Calculations on the (31-2) surface of U2PdGa3 (Cm) with r²SCAN yield a surface energy of 1.17 J/m².
With r²SCAN, we obtain for the (010) surface of Cu2 S3 Se1 Si1 Zn1 (Cm, No. 8) a surface energy of 0.61 J/m².
With HISS, we obtain for the (100) surface of Ru1 Si1 Ti1 (Pnma, No. 62) (6.0 Å film) (remark: doubtful: it includes the strain energy of another functional's geometry) a surface energy of 3.01 J/m².
With r²SCAN, we obtain for the (110) surface of B1 O6 Sc3 (Pnma, No. 62) a surface energy of 1.44 J/m².
Calculations on the (011̄8) surface of H12 Ir1 Na1 Ru1 Y2 (R3m, No. 160) with r²SCAN yield a surface energy of 0.78 J/m².
With r²SCAN, we obtain for the (031) surface of Pd3P (Pnma) a surface energy of 1.28 J/m².
Calculations on the (101̄7) surface of ordered MgSe₀.₅S₀.₅ (R3̄m, No. 166) with r²SCAN+rVV10 (remark: may be polar) yield a surface energy of 0.95 J/m².
With r²SCAN, we obtain for the (101) surface of Al2 Ge1 Te1 (I4̄2d, No. 122) (remark: may be polar) a surface energy of 0.78 J/m².
Calculations on the (0001) surface of B2 Ba1 O7 Sb2 (R32, No. 155) with r²SCAN yield a surface energy of 0.35 J/m².
With r²SCAN+rVV10, we obtain for the (110) surface of Sc3SnC (Pm-3m) a surface energy of 1.96 J/m².
Calculations on the (0001) surface of Al6 Cu3 Sc2 Zn8 (R3̄m, No. 166) with GGA-PBEsol yield a surface energy of 1.17 J/m².
Calculations on the (010) surface of Al1 C1 Ta3 (Cmcm, No. 63) with r²SCAN yield a surface energy of 2.61 J/m².
Calculations on the (110) surface of ordered CdSe₀.₅S₀.₅ (P4̄m2, No. 115) with r²SCAN yield a surface energy of 0.53 J/m².
With r²SCAN, we obtain for the (101̄0) surface of Mo₂C (dimolybdenum carbide) (P3̄1m, No. 162) (terminated by half a layer of Mo₂C, with Mo₂C beneath) a surface energy of 3.09 J/m².
Calculations on the (010) surface of ordered GeTe₀.₇₅Se₀.₂₅ (P2/c, No. 13) (Te-terminated, with Se beneath) with r²SCAN+rVV10 yield a surface energy of 0.34 J/m².
Calculations on the (100) surface of Co2 Ni1 Si2 Ti1 (Pmn2₁, No. 31) (7.2 Å film) with GGA-PBEsol yield a surface energy of 2.52 J/m².
Calculations on the (100) surface of MgCd2Zn2S5 (Imm2) (7.9 Å film) with DFT-LDA (remark: doubtful: it includes the strain energy of another functional's geometry) yield a surface energy of 0.63 J/m².
With AM05, we obtain for the (11-20) surface of Ag4CuIn (P3m1) (8.8 Å film) (remark: doubtful: it includes the strain energy of another functional's geometry) a surface energy of 0.95 J/m².
Calculations on the (001) surface of IrGe2 (C2/m) (ending in Ge over Ir) with r²SCAN yield a surface energy of 1.24 J/m².
With r²SCAN, we obtain for the (110) surface of Nb6 Os1 Pd1 (Pm3̄, No. 200) a surface energy of 2.82 J/m².
With r²SCAN+rVV10, we obtain for the (001) surface of Cu2 Ge1 S6 Sb2 (P4̄2m, No. 111) a surface energy of 0.41 J/m².
Calculations on the (010) surface of Ba1 Co3 O6 (C2/m, No. 12) (CoO₂-terminated, with BaCoO₂ beneath) with r²SCAN+U yield a surface energy of 1.28 J/m².
With r²SCAN+rVV10, we obtain for the (100) surface of WO₂F₂ (tungsten difluoride dioxide) (Pmc2₁, No. 26) a surface energy of 0.03 J/m².
Calculations on the (10-11) surface of AlSF (P-6m2) with r²SCAN (remark: may be polar) yield a surface energy of 0.18 J/m².